Calculated properties

Ca2La2In2N in I41/amd was studied in r2SCAN, where its mean Bader charge (Ca) equals 1.28 e, its mean Bader charge (La) equals 1.28 e, its mean Bader charge (In) equals -1.60 e and its mean Bader charge (N) equals -1.91 e.
Y3Ni2Sn4 in C2/m was studied in r2SCAN, where its mean Bader charge (Y) equals 1.59 e, its mean Bader charge (Ni) equals -0.61 e and its mean Bader charge (Sn) equals -0.89 e.